Simulation summary

We ran PET-OMat-S (machine-learned potential) on tetragonal Ta2Cr (P4/nmm, #129) and found that its unit-cell volume (Z = 2) is 96.58 Å³.

We ran GGA-PBEsol on orthorhombic Zr3Ga5 (Cmcm, #63) and found that its volume of the conventional unit cell is 554.6 Å³, its number of atoms in the cell is 32 and its volume per atom is 17.33 Å³.

We ran r2SCAN+rVV10 on cubic RbAl5CSe6 (F-43m, #216) and found that its unit-cell volume is 1141 Å³, its number of formula units Z is 4 and its volume per atom is 21.94 Å³.

When Sc2ZrAl5 (I4/mmm) is calculated with GGA-PBEsol, the unit cell volume is 285.1 Å³ and the number of formula units Z is 2.

When trigonal TiCo2Cu (P3m1, #156) is calculated with MACE-MPA-0 (machine-learned potential), the cell volume V (Z = 1) is 51.16 Å³.

We ran CHGNet 0.3.0 (machine-learned potential) on trigonal ordered Mg0.25Cd0.75SnO2 (P3m1, #156) and found that its volume of the conventional unit cell (16 atoms) is 272.8 Å³.

When orthorhombic HoZr3Ir2 (Pmc21, #26) is calculated with r²SCAN, the conventional cell volume is 254.5 Å³ and the number of formula units Z is 2.

We ran r²SCAN on orthorhombic GdCoGe3 (Fmm2, #42) and found that its cell volume (20 atoms) is 352.2 Å³.

We ran r²SCAN on Pt3Cr3Te4 (Cmmm) and found that its cell volume V (Z = 2) is 471.4 Å³.

We ran r2SCAN+rVV10 on HfMo2O8 (R-3) and found that its unit cell volume (hexagonal axes, Z = 3) is 581.5 Å³.

When orthorhombic MnCo2Ni (Pmm2, #25) is calculated with MEAM (force field), the cell volume is 45.02 Å³ and the number of atoms in the cell is 4.

When orthorhombic ordered BeCdSe0.5Te1.5 (Amm2, #38) is calculated with MACE-MPA-0+D3(BJ) (machine-learned potential), the cell volume (16 atoms) is 422.8 Å³.